r2SCAN+rVV10 run on Sr2ZnAs2 (space group Ibam), at 300 K finished: lattice thermal conductivity = 2.2 W/(m K), isotopically pure lattice thermal conductivity = 2.2 W/(m K), lattice thermal conductivity in 100 nm grains = 1.6 W/(m K), lattice thermal diffusivity = 1.5 mm²/s, isochoric heat capacity = 1.51 MJ/(m³ K), heat capacity weighted anharmonic linewidth percent of frequency = 1.9
DFT (r2SCAN) run on Ni3Te2 (space group Ibam) finished: colour CIELAB (L*) = 79, colour CIELAB (a*) = 3, colour CIELAB (b*) = 7, colour CIELAB (C*) = 8
DFT (r2SCAN) run on ZrAu4 (space group Pnma) finished: mean Bader basin volume (Zr) = 12.8 Å³, mean Bader basin volume (Au) = 19.4 Å³
DFT-PBEsol run on WNiB (space group Cmcm) finished: shear modulus = 157 GPa, Young's modulus = 403 GPa
r2SCAN + spin-orbit coupling run on MgRu2O6 (space group P42/mnm) finished: magnetic anisotropy constant = -2.67 MJ/m³, magnetic anisotropy energy = -0.80 meV per magnetic atom
DFT (r2SCAN) run on Y3CoSn3 (space group C2/m) finished: elastic constant (C44) = 63.2 GPa, elastic constant (C55) = 31.2 GPa, elastic constant (C66) = 42.0 GPa, elastic constant (C15) = -6.2 GPa, elastic constant (C25) = 3.2 GPa, elastic constant (C35) = 1.2 GPa
DFT (r2SCAN) run on CuGaTeSe (space group Pmm2), temperature: 300 (remark: without scattering by electrons) finished: lattice thermal conductivity in its best direction at 300 K by the Boltzmann equation in r2SCAN = 10.30 W/(m K), mean lattice thermal conductivity with one isotope of each element at 300 K by the Boltzmann equation in r2SCAN = 9.65 W/(m K), lattice thermal conductivity along a at 300 K by the Boltzmann equation in r2SCAN = 10.20 W/(m K), lattice thermal conductivity along b at 300 K by the Boltzmann equation in r2SCAN = 10.30 W/(m K), lattice thermal conductivity along c at 300 K by the Boltzmann equation in r2SCAN = 7.95 W/(m K)
DFT (r2SCAN) run on Ca2ICl3 (space group Cm) (remark: doubtful: it includes the strain energy of another functional's geometry) finished: formation energy = -2.53 eV per atom
MS0 run on CaZrPI (space group R3m) finished: mean Fermi velocity = 1.674 10⁵ m/s
DFT (r2SCAN) run on Fe21Al2B6 (space group Fm-3m) finished: density = 7.05 g/cm³, energy above competing phases = 44 meV/atom, cohesive energy = 5.07 eV/atom, states at Fermi level = 0.60 per eV per atom
DFT (r2SCAN) run on UFe4Si4 (space group I4/m), +2.4% (001) biaxial strain (remark: not the ground state) finished: calculated band gap = 0.00 eV
hybrid DFT (HSE06) run on tetragonal rutile SnO2, hydrogen–vacancy defect pair (H_{i}–V_{Sn}) (remark: v_Sn–H_i can rearrange into a lower defect) finished: metastable transition level above valence band (-1/-2) = 1.71 eV, metastable transition level below conduction band (-1/-2) = 1.13 eV
r2SCAN with HSE06 band edges run on Bi3(TeO6)(BO3) (space group P63), B vacancy, in the growth that favours it most finished: formation energy with Fermi level at valence band top (charge -3) = 7.77 eV
DFT (r2SCAN) run on ScGaAl2O6 (space group Pna21) finished: magnetic moment = 0.00 μB per atom
DFT (r2SCAN) run on Bi3ScO6 (space group R-3) finished: magnetic moment = 0.00 μB per atom
DFT (r2SCAN) run on Na4SiO4 (space group P-421c) finished: bulk modulus = 44 GPa
DFT (r2SCAN) run on Zr3Pd2Zn9 (space group Immm) finished: width of hyperbolic range = 0.00 eV, mean interband ε2 from 800 to 2500 nm = 50
r2SCAN+rVV10 run on Cs5TaO4Cl2 (space group Amm2) finished: quadrupole coupling size (Cl) = 3.70 MHz, highest NQR line (Cl) = 1.90 MHz
r2SCAN+U run on PbMgNiF6 (space group P-31c) finished: mean spins with what they induce (Ni) = 2 μB
DFT (r2SCAN) run on Ba3In (space group P63/mmc) finished: volume = 44.9 Å³ per atom
r2SCAN+rVV10 run on HgBeS2 (space group I-42d) finished: bulk modulus = 79 GPa
DFT (r2SCAN) run on Ca3La3Pt4 (space group Amm2) (remark: metallic, and in good metals electrons carry most of the heat) finished: bulk over shear modulus = 3.24, longitudinal sound speed = 3.31 km/s, transverse sound speed = 1.55 km/s, mean sound speed = 1.74 km/s, Debye temperature = 175 K, minimum lattice thermal conductivity = 0.40 W/(m K)
DFT (r2SCAN) run on Zr5Ni2Pt (space group I4/mcm) finished: formation energy = -0.50 eV per atom
DFT (r2SCAN) run on La6NiCu2Ge3 (space group P21/m), (001) surface (remark: on (001), next to La and Ni) finished: barrier to splitting adsorbed N2 in r2SCAN = 1.49 eV, transition-state energy for splitting N2 in r2SCAN = -1.570 eV, energy of N2's fragments side by side in r2SCAN = -2.82 eV